Calculated properties

At the r²SCAN+U level, CoLaSeO6 (P312) shows an elastic modulus c11 of 294 GPa, an elastic modulus c12 of 135 GPa, an elastic modulus c13 of 105 GPa, an elastic modulus c33 of 238 GPa, an elastic modulus c44 of 63.6 GPa and an elastic modulus c15 of -30.7 GPa. According to hybrid DFT (HSE06), Gd2CaTe4 (P2/m) (remark: without scattering by spins) has a κ_ph(300 K) along a from HSE06 Boltzmann transport calculations of 2.49 W/mK, a BTE-calculated LTC along the b axis at room temperature using HSE06 of 3.16 W/mK, a component of the lattice thermal conductivity tensor along c at room temperature (DFT-HSE06, BTE) of 1.84 W/mK, an isotopically pure mean κ_L at room temperature (HSE06, BTE) of 2.44 W/mK and a phonon thermal conductivity in the direction of highest conductivity at room temperature from HSE06 Boltzmann transport calculations of 3.16 W/mK. At the r²SCAN+rVV10 level, Y4Bi2N (I4/mmm) shows a plasma frequency ω_p of 3.22 eV, a Fermi-surface rms average of v_F of 3.73 ×10⁵ m/s, a ρλ of 19.6 ×10⁻¹⁶ Ω m², a ħω_p,min of 2.75 eV, a largest principal value of ω_p of 3.43 eV and a resistivity–mean free path product along the best axis of 17.6 ×10⁻¹⁶ Ω m². According to DFT (r2SCAN), Ni15PdAl4 (P4/mmm) has a plasma frequency ω_p of 3.44 eV, a Fermi-surface rms average of v_F of 2.94 ×10⁵ m/s, a ρλ of 14.3 ×10⁻¹⁶ Ω m², a ħω_p,min of 2.79 eV, a largest principal value of ω_p of 3.72 eV and a resistivity–mean free path product along the best axis of 12.3 ×10⁻¹⁶ Ω m². At the DFT (r2SCAN) level, davidlloydite (Zn3(AsO4)2·4H2O) (T = 300 K) shows a frequency at 50% cumulative lattice thermal conductivity of 49 1/cm and a frequency at 90% cumulative lattice thermal conductivity of 113 1/cm. At the DFT (PBEsol) level, ZnPbSeTe (R3m) (remark: without LO-TO splitting) shows a highest optical phonon frequency at Γ of 197 1/cm. According to hybrid DFT (HSE06), the Si–Hf complex (Si(In)–Hf(In)) in bixbyite diindium trioxide (Ia-3) has an E_bind (positive if bound) for Fermi level at the host's own trapped hole's level of -0.07 eV, an E_bind (positive if bound) for Fermi level in the middle of the gap of -0.07 eV, an E_bind (positive if bound) for Fermi level at the conduction band minimum of -0.07 eV and an E_bind (positive if bound) for neutral defects of -0.07 eV. According to DFT (r2SCAN), SnTaTi2 (Cmcm) has a cell volume per atom of 17.9 Å³ per atom. According to DFT (r2SCAN), ZrZnBi2O6 (R3) has a hole eff. mass (ab plane) of 1.7 m₀ and an effective hole mass along the crystallographic c axis of 8.1 m₀. According to DFT (r2SCAN), BePtZr (Pnma) has a cell volume per atom of 15.1 Å³ per atom. According to HSE06+D3(BJ), C2Cl4N3Sb (Cmcm) has a calculated smallest direct gap of 2.662 eV. At the OFR2 level, Zn2Cu3Mo (P4/mmm) (remark: doubtful: it includes the strain energy of another functional's geometry) shows a ΔH_f of 0.02 eV per atom. At the DFT (r2SCAN) level, Sn3Ge (P-4m2) shows a mass density of 5.55 g/cc, an energy relative to the most stable decomposition products of 40 meV atom⁻¹, an E_coh per atom of 3.38 eV per atom and a D(E_F) of 0.04 per eV per atom. At the DFT (PBEsol) level, L21 GaVNi2 shows a spin magnetic moment of Ni of 0.00 μ_B and a spin magnetic moment of V of 0.00 μ_B. At the r²SCAN+U level, NaWF5 (C2/c) shows a density-of-states mass of conduction electrons of 17 m₀, a N_c at room temperature of 1.7e+21 per cm³, an energy offset of the next same-spin conduction band of 0.95 eV, a density-of-states mass m_d* for holes of 35 m₀, an effective density of states for holes at room temperature of 5.1e+21 per cm³ and an E(VB) − E(VB−1) in the spin channel of the valence-band maximum of 0.29 eV. At the DFT (r2SCAN) level, Cu3PSe3S (Cm) shows a cell volume per atom of 19.6 Å³ per atom. According to SG4, Ag5La4Ca (P4/mmm) has a mean density of states in a window of roughly ±0.4 eV centred on E_F of 0.983 states/eV per atom. At the DFT (r2SCAN) level, RbNaAgF6 (C2) shows a saturation magnetisation μ_0M_s of 0.070 T. According to DFT (PBEsol), Ga2Al2BN5 (Imm2) has a lowest ω_opt(Γ) (< 0 if imaginary) of 122.5 1/cm, a mean high-frequency relative permittivity of 5.212 and a static refractive index n(0) averaged over directions of 2.283. At the hybrid DFT (HSE06) level, MnFe3Nb8O24 (P1) shows a clamped-ion dielectric permittivity ε(∞) of 4.95, a refraction index of 2.23, a birefringence δ of 0.114, a below-bandgap Fresnel reflectance of 0.144 and an optical polarizability of 56.8 Å³ per formula unit. According to DFT (r2SCAN), ZnAu4Mg5 (P4/mmm) has a calculated bandgap energy of 0.00 eV. At the DFT (r2SCAN) level, NiAs-type RhBi (P63/mmc) shows an unscreened intraband plasma energy of 6.44 eV, a lowest bare plasma energy over all polarisations of 5.62 eV, a first (lowest) plasmon energy of 16.36 eV, a −ε_1/ε_2 at 633 nm of 0.46, a solar energy absorption of an opaque layer of 37 % and a daylight transmittance of a 10 nm film of 36 %. At the DFT (r2SCAN) level, La2Al4O9 (Pbam) shows a formation energy relative to the convex hull of 115 meV atom⁻¹, an E_coh per atom of 6.59 eV per atom and a mass density of 4.84 g/cc. According to GW (G0W0@r²SCAN), dimagnesium silicate (P-3m1) ((0001) biaxial strain, ε = +1%) has a calculated smallest direct gap of 7.747 eV. Experiment gives unstrained Mg2SiO4 (forsterite, Pnma) a band gap of 8.8 eV. At the G0W0@HSE06 level, Ni4SrO8 (R-3m) (start: HSE06) shows an E_g (G0W0/HSE06) of 2.17 eV, a G0W0/HSE06 lowest spin-allowed direct bandgap of 2.17 eV, a spin splitting of the conduction band edge (HSE06+G0W0) of 0.00 eV and a VBM spin splitting (G0W0, HSE06 starting point) of 0.00 eV. According to r²SCAN+SOC, electrons in the conduction band of B6C (R-3m) (remark: The undoped crystal's own electrons and holes change the coefficient by 10 μV/K or more up to 10²⁰ per cm³ at 300 K, up to 10²⁰ at 600 K and up to 10²¹ at 900 K, and the second set's often at heavier doping and lower temperature too. Those values, of which some even have their sign reversed, hang on the overlap, and on giving electrons and holes the same relaxation time. r2SCAN can close a real gap) has a thermopower at room temperature for a doping level of 1e+18 cm⁻³ of 46 uV/K, a thermopower at room temperature for a doping level of 1e+19 cm⁻³ of 46 uV/K, a thermopower at room temperature for a doping level of 1e+20 cm⁻³ of 40 uV/K and a thermopower at room temperature for a doping level of 1e+21 cm⁻³ of -15 uV/K. At the r²SCAN+SOC level, MgBa2SbAs (Cmc2_1) (remark: The undoped crystal's own electrons and holes change the coefficient by 10 μV/K or more up to 10¹⁸ per cm³ at 900 K, and the second set's often at heavier doping and lower temperature too. Those values hang on the gap, and on giving electrons and holes the same relaxation time. r2SCAN usually makes a gap too narrow. HSE06 gives these bands a gap of 1.24 eV) shows an intrinsic carrier conc. (T = 600 K) of 1.4e+15 per cm³ and an intrinsic carrier conc. (T = 900 K) of 9.3e+16 per cm³. At the WC level, PbCu2S3 (Cc) shows a mean density of states in a window of roughly ±0.4 eV centred on E_F of 0.541 states/eV per atom. At the DFT (r2SCAN) level, SnTiAg2S4 (Pmn2_1) shows a cell volume per atom of 23.9 Å³ per atom. At the DFT (r2SCAN) level, Zr3Fe (C2/m) shows a dω/dP of the highest-frequency phonon of 2.7 cm-1/GPa, a Grüneisen parameter of the highest-frequency mode of 1.30, a lowest mode Grüneisen constant from 50 cm-1 upwards of -0.7 and an elastic bulk modulus of 99 GPa. At the r²SCAN+DMFT at 600 K with a fixed double counting level, CoPr2C (Immm) (remark: 4f levels left out) shows a spectral weight on magnetic ions normalised to the total at the poorer edge of the DMFT energy gap, assigned 0 if there is no gap or a broad band sets it of 0.00 %. According to r²SCAN+rVV10, CoVSe2 (P-4m2) has an elastic modulus c11 of 100 GPa, an elastic modulus c12 of 24.4 GPa, an elastic modulus c13 of 13.2 GPa, an elastic modulus c33 of 33.4 GPa, an elastic modulus c44 of 12.8 GPa and an elastic modulus c66 of 38.7 GPa.